Task: estimate the r2SCAN+rVV10 result for zircon-type HfSiO4(101) on top of cubic CoSi2(110) (remark: this method missed its lab check).
Answer: electronic permittivity of the film along the normal 3.77